Simulation summary

Crystal & Symmetry & Functional & DOS(E_F) [per eV per atom] \\
\hline
ZrPdZn & #71 & r2SCAN meta-GGA & 0.56 \\